Task: estimate the r2SCAN meta-GGA result for Mo2Ga2C (space group P-3m1).
Answer: volume of the unit cell 71.30 Å³, number of atoms in the cell 5 and volume per atom 14.26 Å³

Task: estimate the EAM (force field) result for orthorhombic Co3Fe2NiPt2 (space group Pmm2, no. 25).
Answer: volume of the unit cell 92.54 Å³, number of formula units Z 1 and volume per atom 11.57 Å³

Q: What does PET-OMat-S+D3(BJ) (machine-learned potential) give for monoclinic CdCu4MnSe8Si2 (space group Pm, no. 6)?
A: The volume of the unit cell (Z = 1) is 345.6 Å³.

Task: estimate the PET-OMAD-S (machine-learned potential) result for triclinic HgLi2SeSiTe3 (space group P1, no. 1).
Answer: volume of the unit cell (Z = 2) 457.0 Å³ and volume per atom 28.57 Å³

Q: What does vdW-DF3-opt2 give for Sn3Si7 (space group I-4m2)?
A: The volume of the unit cell is 485.5 Å³ and the number of formula units Z is 2.

Task: estimate the r2SCAN+rVV10 result for orthorhombic Ag2Br2ClCu (space group Cmc2_1, no. 36).
Answer: volume of the unit cell 543.1 Å³, number of atoms in the cell 24 and volume per atom 22.63 Å³

Q: What does r2SCAN meta-GGA give for Ba2PrSbO6 (space group R-3)?
A: The volume of the unit cell (hexagonal axes) is 480.3 Å³ and the number of formula units Z is 3.

Q: What does DFT (PBEsol) give for Cs2Cu2Cl3Br3 (space group Cm)?
A: The volume of the unit cell is 557.8 Å³ and the number of formula units Z is 2.